Simulation summary

Task: estimate the r2SCAN with HSE06 band edges result for Rh on Sb's site in Ba4RhSbO8 [Cmmm] (remark: further charges may be stable).
Answer: lattice relaxation energy for hole capture by the -1 charge state 0.34 eV

Task: estimate the DFT (r2SCAN) result for hexagonal cupric sulfide (without spin polarization).
Answer: density 4.74 g/cm3, cohesive energy E$_{c}$ 3.70 eV atom⁻¹ and density of states at the Fermi level 0.281 per eV per atom
As measured, CuS (P63/mmc) has a cohesive energy of 668 kJ/mol, or 3.46 eV per atom (heats of formation). As measured, CuS (hexagonal, P63/mmc) has a density of 4.6 g/cm³ (298 K).

Task: estimate the DFT (r2SCAN) result for Ni$_{2}$PtZn [I4/mmm].
Answer: DOS at E$_{F}$ 0.92 per eV per atom

Task: estimate the DFT (PBEsol) result for Hg$_{i}$ (q = 0) in CdHg$_{4}$S$_{2}$Se$_{3}$ [Imm2] (30-site supercell, all Δμ = 0 relative to the elemental phases).
Answer: E$_{form}$ 1.59 eV

Task: estimate the DFT (r2SCAN) result for SnGe3Si6 [R3m] (+2.4% biaxial strain in the (0001) plane, other dimensions held).
Answer: average distance from each atom to its closest neighbor 2.419 angstrom, minimum first-shell distance around Si 2.361 angstrom and maximum distance from Si to its first-shell neighbors 2.542 angstrom

Q: What does HISS give for LiMgPdSn-type MnCoNiAl?
A: The cell volume per atom is 12.3 Å³ per atom.

Q: What does DFT (r2SCAN) give for ZrCoZnIn [F-43m]?
A: The mean Bader charge on zirconium atoms is 1.30 e, the mean Bader charge on cobalt atoms is -0.82 e, the mean Bader charge on zinc atoms is -0.40 e and the mean Bader charge on indium atoms is -0.07 e.

Task: estimate the DFT (r2SCAN) result for Ti$_{Hf}$ in ordered Hf$_{0.5}$Zr$_{0.5}$O$_{2}$ [Pc] (alloy with ordered site occupancy) (remark: the host may rearrange around Ti_Hf(+2)).
Answer: (+2/+1) level relative to the valence band maximum -0.24 eV